* gamma-MnS (P63mc): DFT-r2SCAN ρ 3.38 g/cm3, energy above the convex hull of competing phases -96 meV per atom, E_coh per atom 4.20 eV per atom; vs measured: density = 3.248 g/cm³ (wurtzite); MnS (Fm-3m): cohesive energy = 4.03 eV per atom
* In2O (Ibam): DFT-r2SCAN ρ 6.71 g/cm3, energy above the convex hull of competing phases 121 meV per atom, E_coh per atom 3.46 eV per atom, electronic density of states at the Fermi level N(EF) 0.16 per eV per atom; vs measured: In2O (phase not stated): density = 6.99 g/cm³
* AlMn₅ (P3̄m1): DFT-r2SCAN ρ 5.77 g/cm3, energy above the convex hull of competing phases 7 meV per atom, E_coh per atom 3.41 eV per atom, electronic density of states at the Fermi level N(EF) 0.61 per eV per atom
* ZrZnN₂ (I4₁/amd): DFT-r2SCAN ρ 6.61 g/cm3, energy above the convex hull of competing phases 77 meV per atom, E_coh per atom 5.23 eV per atom
* Rh₁₇MoV₃₆C₁₈ (P6̄m2): DFT-r2SCAN ρ 7.89 g/cm3, energy above the convex hull of competing phases 16 meV per atom, E_coh per atom 6.14 eV per atom, electronic density of states at the Fermi level N(EF) 0.75 per eV per atom
* IrMn₂Hf₃ (P4/mmm): DFT-r2SCAN ρ 14.3 g/cm3
* CdTe (Pmmn): DFT-r2SCAN ρ 5.216 g/cm3, average nearest-neighbor distance 2.821 Å, a 4.627 Å, lattice constant b 14.34 Å, c lattice constant 6.911 Å, average nearest-neighbor distance at the 4-coordinate Cd site 2.852 Å; vs measured: CdTe (sphalerite, F-43m): density = 5.8569 g/cm³ (298 K, X-ray density)
* VWN3 (Pmc21): DFT-r2SCAN ρ 9.48 g/cm3, E_coh per atom 6.17 eV per atom, electronic density of states at the Fermi level N(EF) 0.038 per eV per atom